DFT results

[r²SCAN] rhombohedral Cs2Pd3PtSe6 [#166], temperature: 300, carriers: electrons, doping: 19: AMSET electron mobility along the second-best axis at 300 K = 39 cm²/Vs, polar optical phonon (POP) fraction of intrinsic electron scattering at 300 K = 98 %, Fröhlich scattering rate for electrons in the pristine material at 300 K = 80.0 per ps, electron drift mobility μ computed using AMSET at a carrier density of 10¹⁹ cm⁻³ and 300 K = 46 cm²/Vs, electrical conductivity σ calculated with AMSET for 10¹⁹ cm⁻³ electron doping at 300 K = 74 S/cm, maximum n-type power factor along the best axis at 300 K (AMSET) = 84.8 μW/(cm K²)
[r²SCAN] MgGa2S4 [R-3m], temperature: 300, carriers: electrons, doping: 19: AMSET electron mobility along the second-best axis at 300 K = 210 cm²/Vs, polar optical phonon (POP) fraction of intrinsic electron scattering at 300 K = 95 %, Fröhlich scattering rate for electrons in the pristine material at 300 K = 39.4 per ps, electron drift mobility μ computed using AMSET at a carrier density of 10¹⁹ cm⁻³ and 300 K = 157 cm²/Vs, electrical conductivity σ calculated with AMSET for 10¹⁹ cm⁻³ electron doping at 300 K = 251 S/cm, maximum n-type power factor along the best axis at 300 K (AMSET) = 5.7 μW/(cm K²)